| formula | space group | theory | result |
|---|---|---|---|
| BaLa$_{3}$Mg$_{4}$ | Pmmm, orthorhombic | r2SCAN meta-GGA | Ba 5d partial density of states at the Fermi level per eV per Ba atom 1.31; La 5d partial density of states at the Fermi level per eV per La atom 1.52; La 4f partial density of states at the Fermi level per eV per La atom 0.12 |
| Au$_{2}$Sb | C2/m, monoclinic | r2SCAN meta-GGA | Au 5d partial density of states at the Fermi level per eV per Au atom 0.10; Sb 5s partial density of states at the Fermi level per eV per Sb atom 0.047; Sb 5p partial density of states at the Fermi level per eV per Sb atom 0.59 |
| La$_{2}$PtGa$_{3}$ | Pmm2, orthorhombic | r2SCAN meta-GGA | La 5d partial density of states at the Fermi level per eV per La atom 1.02; La 4f partial density of states at the Fermi level per eV per La atom 0.11; Pt 5d partial density of states at the Fermi level per eV per Pt atom 0.34; Ga 4s partial density of states at the Fermi level per eV per Ga atom 0.026; Ga 4p partial density of states at the Fermi level per eV per Ga atom 0.64 |
| Hf2Ir5Si3 | Cmc21 | r2SCAN meta-GGA | Hf 5d partial density of states at the Fermi level per eV per Hf atom 0.33; Ir 5d partial density of states at the Fermi level per eV per Ir atom 0.38; Si 3p partial density of states at the Fermi level per eV per Si atom 0.10 |